DFT results

crystal  symmetry  case  functional  remark  result
Ba7ZrB6O18  R-3, No. 148  Ba_Zr center, in the growth environment that most promotes this defect  r2SCAN with HSE06 band edges  further charges may be stable  formation energy (charge -2, Fermi level at VBM) 4.86 eV
In2CaO4  Fd-3m, No. 227  La_Ca center, in the growth environment that most promotes this defect  r2SCAN with HSE06 band edges  further charges may be stable  formation energy (charge +1, Fermi level at VBM) -2.66 eV; formation energy (charge 0, Fermi level at VBM) 0.85 eV
ScCuSrSe3  P2_1/m, No. 11  Zr_Sc center, in the growth environment that most promotes this defect  r2SCAN with HSE06 band edges  -  formation energy (charge +1, Fermi level at VBM) -0.41 eV; formation energy (charge 0, Fermi level at VBM) 0.69 eV; formation energy (charge -1, Fermi level at VBM) 2.58 eV
VBa2N3  Cmce, No. 64  Er_Ba center, Wyckoff site 8f, x = 0, y = 0.14, z = 0.58, optimal growth conditions for forming this defect  r2SCAN with HSE06 band edges  further charges may be stable  formation energy (charge +1, Fermi level at VBM) -0.81 eV; formation energy (charge 0, Fermi level at VBM) 1.57 eV
Pt3ZnO6  Cmmm, No. 65  V_O center, Wyckoff position 8p (0.21, 0.37, 0), chemical potentials set by the decomposition phases  r2SCAN with HSE06 band edges  further charges may be stable  formation energy (charge 0, Fermi level at VBM) 1.38 eV; formation energy (charge -1, Fermi level at VBM) 1.89 eV
Cu2TiTe3  C2/m  interstitial H, in the growth that favours it most  r2SCAN with HSE06 band edges  -  formation energy (charge +1, Fermi level at VBM) 1.58 eV; formation energy (charge -1, Fermi level at VBM) 1.83 eV
Ca5B3O9F  Cm, No. 8  La_Ca center, 4b site (0.23, 0.18, 0.64), under growth conditions most favorable to the defect  r2SCAN with HSE06 band edges  further charges may be stable  formation energy (charge +1, Fermi level at VBM) -3.62 eV; formation energy (charge -1, Fermi level at VBM) 7.38 eV
VTa9O25  I-4, No. 82  Fe_Ta center, 8g (0.12, 0.68, 1.0), in the defect's most favourable growth limit  r2SCAN with HSE06 band edges  further charges may be stable  formation energy (charge +1, Fermi level at VBM) 1.90 eV; formation energy (charge 0, Fermi level at VBM) 3.00 eV; formation energy (charge -1, Fermi level at VBM) 4.22 eV; formation energy (charge -2, Fermi level at VBM) 5.78 eV
SrMg3SiN4  I41/a  Sr on Mg's site, site 16f at 0.03 0.4 0.06, in the growth that favours it most  r2SCAN with HSE06 band edges  -  formation energy (charge +1, Fermi level at VBM) 0.67 eV; formation energy (charge 0, Fermi level at VBM) 1.47 eV; formation energy (charge -1, Fermi level at VBM) 5.24 eV; formation energy (charge -2, Fermi level at VBM) 9.18 eV
ScAuSrTe3  P2_1/m, No. 11  V_Sc center, in the growth environment that most promotes this defect  r2SCAN+rVV10 with HSE06 band edges  -  formation energy (charge +1, Fermi level at VBM) 2.44 eV; formation energy (charge 0, Fermi level at VBM) 2.12 eV; formation energy (charge -1, Fermi level at VBM) 2.13 eV; formation energy (charge -2, Fermi level at VBM) 2.17 eV; formation energy (charge -3, Fermi level at VBM) 2.27 eV
phenacite-type Ge3N4  -  Al_Ge center, host decomposition products as atomic reservoirs  r2SCAN with HSE06 band edges  further charges may be stable  formation energy (charge 0, Fermi level at VBM) 1.46 eV; formation energy (charge -1, Fermi level at VBM) 2.41 eV
forsterite (Mg2SiO4)  Pnma, No. 62  V_O center, Wyckoff position 8d at (0.16, 0.53, 0.28), chemical potential limit that minimizes the defect formation energy  r2SCAN with HSE06 band edges  further charges may be stable  formation energy (charge +2, Fermi level at VBM) -4.91 eV; formation energy (charge +1, Fermi level at VBM) -1.68 eV; formation energy (charge 0, Fermi level at VBM) 1.60 eV